Calculated properties

According to DFT-r2SCAN, B3 Co3 Pd4 in P6_3mc has a net magnetization of 0.44 μB per atom.
At the r2SCAN+D3(BJ)+SOC level, Hg6 In3 Nb2 Ta1 in Cmmm shows a ΔE_f of 0.18 eV/atom.
According to r2SCAN+rVV10, I2 Se2 Ta1 in C2/m has an E above hull of 33 meV per atom, a cohesive energy E_c of 3.92 eV/atom, a mass per unit volume of 6.54 g cm⁻³ and a formation enthalpy with spin-orbit coupling of -0.574 eV/atom.
According to DFT-HSE06, thortveitite-type YPS (at 3 GPa) (remark: doubtful) has a reciprocal of the direction-averaged inverse hole effective mass of 2.352 m₀.
At the r2SCAN+U level, Co1 Mn1 O6 Tl2 in R3 shows an energy of the next band above the CBM at the same k-point, relative to the CBM of 1.62 eV, a closest approach in energy of the top valence band to the next lower band around the VBM of 0.00 eV, a minimum eigenvalue of the hole effective-mass tensor of 1.31 m₀, a largest principal effective mass of holes of 1.62 m₀, a splitting between the spin-up and spin-down valence band maxima of 0.09 eV and an energy separation between the highest and second-highest valence bands at the VBM k-point of 0.27 eV.
According to r2SCAN+rVV10, Bi2 Ga1 Na1 Rb2 in Ibam has an E above hull of 0.0 meV per atom, a cohesive energy E_c of 2.29 eV/atom, a mass per unit volume of 5.24 g cm⁻³ and a formation enthalpy with spin-orbit coupling of -0.464 eV/atom.
According to r2SCAN+U, NiMn2O6 in P-31m (remark: without LO-TO splitting) has a highest phonon wavenumber at q = 0 (without LO–TO splitting) of 680 cm-1.
According to DFT-r2SCAN, Ir1 Nb1 Ru1 Zn1 in F-43m (remark: metallic, and in good metals electrons carry most of the heat) has a B/G ratio of 2.22, a longitudinal sound velocity v_L of 5.64 km/s, a transverse acoustic velocity of 2.99 km/s, an average sound speed v_avg of 3.34 km/s, a Debye temperature θ_D of 406 K and a κ_min of 1.1 W m⁻¹ K⁻¹.